Simulation summary

- Mg5Pd (P-62m): r²SCAN density of states N(E) averaged over approximately EF ± 0.2 eV 0.360 states/eV per atom
- ThOSe (P4/nmm, tetragonal), electrons as charge carriers: r2SCAN with spin–orbit coupling thermopower at 600 K for a doping level of 1e+18 cm⁻³ -506 uV/K, thermopower at 600 K for a doping level of 1e+19 cm⁻³ -310 uV/K, thermopower at 600 K for a doping level of 1e+20 cm⁻³ -133 uV/K